Calculated properties

rhombohedral RbLaSe<sub>2</sub>(0001) deposited on trigonal Pr<sub>2</sub>O<sub>3</sub>(01-11), coincidence cell 2
functional: r2SCAN+rVV10
ideal work of separation: 0.184 J/m²
minimum distance across the interface d<sub>min</sub>: 2.91 angstrom
potential step due to the interface dipole: -0.482 eV

cubic MgPd(100) deposited on tetragonal BaTe<sub>2</sub>(112)
functional: r2SCAN+rVV10
remark: this method failed a lab check: work of separation
ideal work of separation: 1.62 J/m²

Fm-3m NiO(100) on P42/mnm MgF2(100)
functional: r2SCAN+rVV10
ideal work of separation: 0.956 J/m²
minimum distance across the interface d<sub>min</sub>: 2.01 angstrom
potential step due to the interface dipole: -0.00208 eV

Fm-3m TiC(100) on Pm-3m Pd3Sn(100)
functional: r2SCAN+rVV10
ideal work of separation: 2.66 J/m²
minimum distance across the interface d<sub>min</sub>: 2.11 angstrom
work function of TiC minus that of Pd<sub>3</sub>Sn: -0.47 eV

rock-salt NdN(100) deposited on spinel ZnCr<sub>2</sub>O<sub>4</sub>(100)
functional: r2SCAN+rVV10
ideal work of separation: 1.93 J/m²
minimum distance across the interface d<sub>min</sub>: 1.84 angstrom
potential step due to the interface dipole: -1.70 eV

Cmce Ga(001) on P63/mmc Na3P(0001)
functional: r2SCAN+rVV10
remark: this method failed a lab check: work of separation
ideal work of separation: 1.17 J/m²

fcc Cu(111) deposited on trigonal La<sub>2</sub>O<sub>3</sub>(0001)
functional: r2SCAN+rVV10
remark: this method failed a lab check: work of separation
ideal work of separation: 0.945 J/m²

hexagonal YCuO<sub>2</sub>(11-22) deposited on zinc-blende AlSb(100)
functional: r2SCAN+rVV10
ideal work of separation: 1.94 J/m²
minimum distance across the interface d<sub>min</sub>: 1.71 angstrom
potential step due to the interface dipole: -1.10 eV

wurtz-stannite Cu<sub>2</sub>CdSiS<sub>4</sub>(010) deposited on hexagonal ZnS(10-10) [4H polytype]
functional: r2SCAN+rVV10
ideal work of separation: 0.551 J/m²
minimum distance across the interface d<sub>min</sub>: 2.29 angstrom
potential step due to the interface dipole: -0.314 eV

D03 Fe<sub>3</sub>Si(110) deposited on tetragonal Fe<sub>2</sub>B(101)
functional: r2SCAN+rVV10
ideal work of separation: 4.12 J/m²
minimum distance across the interface d<sub>min</sub>: 2.10 angstrom
work function of Fe<sub>3</sub>Si minus that of Fe<sub>2</sub>B: 0.56 eV

cubic SrTiO<sub>3</sub>(110) deposited on orthorhombic LaGaO<sub>3</sub>(100)
functional: r2SCAN+rVV10
ideal work of separation: 3.07 J/m²
minimum distance across the interface d<sub>min</sub>: 1.95 angstrom
potential step due to the interface dipole: -0.0497 eV

interface between Au(001) and NbSi<sub>2</sub>(11−21) (C40 type)
functional: r2SCAN+rVV10
ideal work of separation: 2.70 J/m²
adhesion work (no more than twice the surface energy of the metal): 2.70 J/m²
interfacial separation: 1.93 angstrom

MAX-phase Zr<sub>2</sub>InN(0001) deposited on hexagonal CdSe(0001)A
functional: r2SCAN+rVV10
remark: this method failed a lab check: work of separation
ideal work of separation: 2.84 J/m²

rock-salt LiI(100) deposited on tetragonal AlInP<sub>2</sub>(100) [zincblende (110)]
functional: r2SCAN+rVV10
ideal work of separation: 0.271 J/m²
minimum distance across the interface d<sub>min</sub>: 2.52 angstrom
potential step due to the interface dipole: -0.990 eV

cubic LuS(100) deposited on tetragonal YSi<sub>2</sub>(001)
functional: r2SCAN+rVV10
ideal work of separation: 1.57 J/m²
minimum distance across the interface d<sub>min</sub>: 2.72 angstrom
work function of LuS minus that of YSi<sub>2</sub>: -2.06 eV

tetragonal YSi<sub>2</sub>(001) deposited on rhombohedral CdCN<sub>2</sub>(01-12)
functional: r2SCAN+rVV10
remark: this method failed a lab check: work of separation
ideal work of separation: 0.573 J/m²

P6/mmm LaZn5(11-21) on Fm-3m ZrN(100)
functional: r2SCAN+rVV10
ideal work of separation: 1.59 J/m²
minimum distance across the interface d<sub>min</sub>: 2.11 angstrom
work function of LaZn<sub>5</sub> minus that of ZrN: 1.73 eV

R-3m As(0001) on I4/m Nb21S8(100)
functional: r2SCAN+rVV10
ideal work of separation: 1.94 J/m²
minimum distance across the interface d<sub>min</sub>: 2.54 angstrom
work function of As minus that of Nb<sub>21</sub>S<sub>8</sub>: 0.681 eV

hexagonal Zr(0001) deposited on hexagonal WC(11-20)
functional: r2SCAN+rVV10
ideal work of separation: 4.96 J/m²
minimum distance across the interface d<sub>min</sub>: 2.12 angstrom
work function of Zr minus that of WC: -0.47 eV

Ni(111) on LiCl(001) (rock salt structure)
functional: r2SCAN+rVV10
remark: this method failed a lab check: a work of adhesion's change between two substrates
ideal work of separation: 0.46 J/m²
adhesion work (no more than twice the surface energy of the metal): 0.46 J/m²
wetting angle θ: 144 deg

hexagonal Ho(0001) deposited on cubic YH<sub>2</sub>(111)
functional: r2SCAN+rVV10
ideal work of separation: 2.05 J/m²
minimum distance across the interface d<sub>min</sub>: 2.22 angstrom
work function of Ho minus that of YH<sub>2</sub>: 0.392 eV

Fm-3m BaTe(100) on P-4m2 Ga2AsP(001) [zincblende (100)]
functional: r2SCAN+rVV10
ideal work of separation: 0.54 J/m²
minimum distance across the interface d<sub>min</sub>: 2.71 angstrom
potential step due to the interface dipole: -1.14 eV

trigonal SrMg<sub>2</sub>Bi<sub>2</sub>(0001) deposited on hexagonal WS<sub>2</sub>(0001)
functional: r2SCAN+rVV10
ideal work of separation: 0.38 J/m²
minimum distance across the interface d<sub>min</sub>: 2.79 angstrom

Pm-3n W(111) on P63/mmc GaS(0001)
functional: r2SCAN+rVV10
remark: this method failed a lab check: work of separation
ideal work of separation: 1.50 J/m²